DFT results

[PBEsol, fully quasi-harmonic] hexagonal elpasolite Cs2NaAlF6 [R-3m]: mean linear thermal expansion at 300 K in the full quasi-harmonic approximation by PBEsol = 42.7 10⁻⁶/K
[PBEsol, fully quasi-harmonic] antiperovskite CdNi3N: mean linear thermal expansion at 300 K in the full quasi-harmonic approximation by PBEsol = 11.0 10⁻⁶/K